La4FeRu3As4O4 (space group P-42m)
functional: r2SCAN
net magnetic moment: 1.3 μB per formula unit

Yb2CdS4 thiospinel
functional: r²SCANh
remark: in its own antiferromagnetic order
magnetic moment: 0.00 μB per formula unit